Compound, Symmetry, Case, Functional, Remark, Formation energy [eV]
WMoCr, "P3m1, No. 156", "neutral V(Cr) center (next to 3 Cr, 5 Mo and 6 W), 36-atom cell, μ_i = μ_i(pure element)", PET-OMat-S (machine-learned potential), -, 2.73
In3Ga5P8, "Cm, No. 8", "neutral In(Ga) center (site 5 of 5), 48-atom cell, μ_i = μ_i(pure element)", GGA-PBEsol, -, 0.35
Nb2CuSn, "P4/mmm, No. 123", "neutral V(Nb) center, 32-atom cell, μ_i = μ_i(pure element)", GGA-PBEsol, -, 1.34
In4Ga2AsSb5, "P3m1, No. 156", "neutral V(In) center (site 3 of 4), 36-atom cell, μ_i = μ_i(pure element)", r²SCAN, doubtful, 2.12
Ti4AuAg, "P4/mmm, No. 123", "neutral V(Au) center, 24-atom cell, μ_i = μ_i(pure element)", GGA-PBEsol, -, 2.19
RuIr7, "Fm-3m, No. 225", "neutral V(Ir) center (next to 12 Ir), iridium-rich, 32 atoms/cell", r²SCAN, -, 1.79
Y8Sn5Bi, "I-4, No. 82", "neutral Y(Sn) center (site 2 of 2), 28-atom cell, μ_i = μ_i(pure element)", GGA-PBEsol, -, 3.74
dicobalt germanide (Co2Ge), "P4/nmm, No. 129", "neutral Ge(Co) center (9-fold site), cobalt-rich, 24 atoms/cell", PET-OMat-S (machine-learned potential), -, 0.71